Simulation summary

| crystal | space group | case | functional | remark | result |
|---|---|---|---|---|---|
| niobium chromium silicide Nb$_{2}$Cr$_{4}$Si$_{5}$ | Ibam | - | r²SCAN | - | field gradient Vzz (Nb) -2.66 ×10²¹ V/m²; field gradient's asymmetry (Nb) 0.47; quadrupole coupling size (Nb) 20.6 MHz; highest NQR line (Nb) 3.37 MHz |
| clathrate-I elemental silicon | - | - | r²SCAN | - | formation energy 0.09 eV/atom |
| Hg2PaF6 | P-31m | - | r²SCAN | - | nearest neighbours (Pa–F) 2.10 Å; nearest neighbours (Hg–Hg) 2.90 Å |
| Tl4SnS4 | P21/c | - | r²SCAN+rVV10 | - | electrons per atom (filled shells, Tl 6s) 1.8; band centre from the valence band top (filled shells, Tl 6s) -4.20 eV; electrons per atom (filled shells, Tl 6p) 1.0; electrons per atom (filled shells, Sn 5s) 1.1; band centre from the valence band top (filled shells, Sn 5s) -8.28 eV; electrons per atom (filled shells, Sn 5p) 2.0 |
| Fm-3m Au(100) on Fm-3m MgS(100) | - | - | r²SCAN+rVV10 with HSE06 band edges | this method failed a lab check: a barrier's change between two metals on one substrate | electron barrier 2.00 eV; hole barrier 1.83 eV |
| aluminum vanadium fluoride AlVF$_{6}$ | R$\bar{3}$ | - | r²SCAN with spin–orbit coupling | - | spin magnetisation 0.25 T |
| AgNiNpO6 | P-31c | - | r²SCAN+U | - | volume 12.2 Å³/atom |
| EuCuIn$_{4}$ intermetallic | Cmcm | (001)-oriented surface, In termination above In and In and, on the other side, EuCuIn termination above In | r²SCAN | - | mean surface energy 0.86 J/m²; mean tensile surface stress averaged over directions 0.4 N/m |
| Cr$_{4}$GeS$_{8}$ | F$\bar{4}$3m | - | r²SCAN shifted to the HSE06 gap | - | direct absorption at 589 nm 14 per μm; efficiency of an ideal solar cell 0.5 μm thick by direct absorption 26.1 % |
| Cs$_{2}$CaGeCl$_{6}$ | Fm$\bar{3}$m | - | r²SCAN+rVV10 | - | formation energy -2.12 eV/atom |
| CdZnTe2 | Cm | Te on Cd's site, site 2a at 0.24 0 0.74 | r²SCAN+rVV10 with HSE06 band edges | further charges may be stable | transition level above valence band (+2/+1) 0.05 eV; transition level below conduction band (+2/+1) 1.78 eV; transition level above valence band (+1/0) 0.42 eV; transition level below conduction band (+1/0) 1.42 eV; transition level above valence band (0/-2) 1.41 eV; transition level below conduction band (0/-2) 0.43 eV |
| NaOsAsO6 | C2 | 189Os Mössbauer spectrum | r²SCAN | - | isomer shift against a source of ¹⁸⁹Ir (Os) -1.10 mm/s |